Within DFT (PBEsol), AlCrTiC in P$\bar{6}$m2, hexagonal is found to have a cell volume V (8 atoms) of 96.62 Å³.